DFT results

- orthorhombic tantalum nickel sulfide Ta2Ni3S8 (No. 55): r2SCAN meta-GGA formation energy -0.87 eV per atom